ScSb₃S₆ in No. 31 was studied in r2SCAN+rVV10, where its unit cell volume (20 atoms) equals 466.6 Å³. Within r2SCAN+D4, BaGa₂Ge₂O₈ in No. 14 is found to have a unit cell volume of 810.2 Å³, a number of atoms in the cell of 52 and a volume per atom of 15.58 Å³.